Simulation summary

With r²SCAN+rVV10, we obtain for GaY3S [No. 63] a bulk modulus of 73 GPa.